Simulation summary

1. CuAuSn (space group I4/mmm): r2SCAN+SOC cell volume (Z = 4) 215.7 Å³, volume per atom 17.97 Å³
2. ZrGeSi (space group Cmcm): r²SCAN unit-cell volume 210.4 Å³, number of atoms in the cell 12